Calculated properties

monoclinic In4Fe3MnO12 (space group P2_1/m) / r2SCAN+U+rVV10 / unit-cell volume 467.6 Å³ / number of atoms in the cell 40
cubic AgCaSrP (space group F-43m) / MACE-MPA-0 (machine-learned potential) / unit-cell volume 411.3 Å³ / number of formula units Z 4
hcp Fe / PBE (remark: doubtful) / conventional cell volume 20.33 Å³ / number of atoms in the cell 2 / volume per atom 10.16 Å³
Sr2MgH6 (space group P-3m1) / r2SCAN / cell volume V 108.5 Å³ / number of formula units Z 1 / volume per atom 12.06 Å³
CaPbZrTiO6 (space group P4mm) / MACE-MPA-0 (machine-learned potential) / volume of the conventional unit cell 137.9 Å³ / number of formula units Z 1 / volume per atom 13.79 Å³
tetragonal Al3CoTi2 (space group P4mm) / PET-MAD-S 1.6 (machine-learned potential) (remark: doubtful: it relaxed to a cell whose proportions differ from the given one's by over 8%) / cell volume V 87.79 Å³ / number of atoms in the cell 6
TiNbSi2P2 (space group P4mm) / r2SCAN / unit-cell volume 89.64 Å³ / number of atoms in the cell 6
orthorhombic V5Ge (space group Cmmm) / PET-OMat-S (machine-learned potential) / unit cell volume 162.6 Å³ / number of atoms in the cell 12